formula & space group & functional & result \\
\hline
La2ZnTiO6 & R-3 & r2SCAN & unit cell volume (hexagonal axes) 368.5 Å³; number of atoms in the cell 30 \\
orthorhombic Sr$_2$GeSe$_4$ & Ama2 & r2SCAN+rVV10 & cell volume V (28 atoms) 804.4 Å³ \\